Simulation summary

| Compound | Space group | Case | Functional | Remark | Result |
|---|---|---|---|---|---|
| MnPa6Br15 | Im-3m | - | r2SCAN+U+rVV10 | - | V/N 32 Å3/atom |
| Ti₁₀TaNb | C2/m | - | r2SCAN | - | unit-cell parameter a 8.167 angstrom; lattice parameter b 8.189 angstrom; unit-cell edge length c 6.586 angstrom; ρ 5.966 g/cm3; mean nearest-neighbour (NN) spacing 2.878 angstrom; conventional unit-cell parameter β 108.0 degrees |
| YScIn₂N₄ | I4/mmm | P = 4 GPa | PET-OMat-S+D3(BJ) (machine-learned potential) | - | lowest ω_opt(Γ) (< 0 if imaginary) 102.0 cm⁻¹ |
| tetragonal BaTe₃(001) on tetragonal BaHfN₂(001) | - | - | r2SCAN+rVV10 with HSE06 band edges | - | valence-band edge of BaTe₃ above that of BaHfN₂ -0.931 eV; conduction-band edge of BaTe₃ above that of BaHfN₂ -1.69 eV |
| Nb₃Si₂ | P4/mbm | neutral point defect V(Si), under silicon-rich conditions | r2SCAN | - | unrelaxed formation energy E_f 2.50 eV; change in net magnetisation 0.0 μB |
| Pnma TcP3(100) on F-43m AlAs(111)A | - | - | r2SCAN+rVV10 | - | W_sep 1.16 J m-2; minimum interfacial distance 2.25 angstrom; interfacial dipole shift -0.15 eV |
| lithiowodginite (LiTa₃O₈) | - | point defect F(O), 8f position, fractional coordinates 0.15, 0.05, 0.06, synthesis conditions most favouring the defect | r2SCAN with HSE06 band edges | further charges may be stable | E_form at the VBM (q = +1) -3.78 eV; E_form at the VBM (q = 0) 0.82 eV |
| In₂GeO₂ | P-42₁m | - | r2SCAN | - | ΔHf -1.2 eV atom⁻¹ |
| CrNi₉In₂ | P4/mmm | - | r2SCAN | - | K0 180 GPa |
| YCuSi₂ | P2₁/m | - | r2SCAN | - | Re(ε) at 633 nm 0.23; dielectric loss factor ε″ at 633 nm wavelength 25 |
| MgZr₆Al | P4/mmm | - | HSE06 | - | lowest ω_opt(Γ) (< 0 if imaginary) 117.8 cm⁻¹ |
| Rb₂PdF₆ | Fm-3m | point defect S(F) | r2SCAN with HSE06 band edges | - | unpaired electron count at charge +1 2; unpaired electron count at charge 0 1; unpaired electron count at charge -1 0.00 |
| InSbO₃ | R3m | P = 1.5 GPa | SG4 | - | lowest ω_opt(Γ) (< 0 if imaginary) 122.2 cm⁻¹; average ε∞ 4.508; polarization-averaged long-wavelength refractive index 2.123; extraordinary minus ordinary refractive index -0.083 |
| Ce₃IrI₃ | I4₁32 | - | r2SCAN+rVV10 | - | saturation magnetization 0.072 T; spin polarization ratio at the Fermi level -9 % |
| In2Al2As3Sb | R3m | - | OFR2 | doubtful: it includes the strain energy of another functional's geometry | ΔHf -0.3 eV atom⁻¹ |
| Ra₃In₂O₅Cl₂ | I4/mmm | - | r2SCAN | - | rms vibrational amplitude of radium along a single axis at T = 298 K 0.092 angstrom; rms vibrational amplitude of indium along a single axis at T = 298 K 0.072 angstrom; rms vibrational amplitude of oxygen along a single axis at T = 298 K 0.108 angstrom; rms vibrational amplitude of chlorine along a single axis at T = 298 K 0.115 angstrom |
| BaMnPoO₆ | P312 | - | HSE06 | - | theoretical smallest valence-to-conduction band separation at the same k-point 3.10 eV; theoretical electronic band gap Eg with SOC included 3.05 eV |
| Cd₄BeSeTe₄ | I-4m2 | - | PBEsol | - | V/N 30 Å3/atom |
| NaCaHfNbO6 | F-43m | - | PBEsol | - | V/N 13 Å3/atom |
| FrCr(SeO₄)₂ | R-3 | - | HSE06 | - | theoretical smallest valence-to-conduction band separation at the same k-point 4.81 eV; theoretical electronic band gap Eg with SOC included 4.79 eV |
| AlLaCu | P4/nmm | - | r2SCAN | - | DOS near EF (about ±0.2 eV) 0.580 states/eV per atom; directionally averaged bare plasma frequency 3.914 eV; ab-plane unscreened plasma frequency 4.378 eV; bare c-axis plasma frequency ωp,c 2.765 eV; direction-averaged ρλ 15.78 10⁻¹⁶ Ω m²; ρλ figure of merit for basal-plane transport 12.74 10⁻¹⁶ Ω m² |
| Sr3CaO4 | Cmmm | Sr 3d core level, reference: strontium, in space group 225 | r2SCAN | - | EB referred to the valence-band maximum (VBM) 130.80 eV; shift in binding energy -3.40 eV; initial-state CLS -5.04 eV; relaxation contribution to the binding energy shift 1.64 eV |
| SrAuCrTe₃ | P2₁/m | - | r2SCAN+rVV10 | - | ΔHf -0.8 eV atom⁻¹ |
| MgNpO₄ | Cmmm | - | r2SCAN+U | - | convex hull distance ΔE_hull 0.0 meV/atom; ρ 7.29 g/cm3 |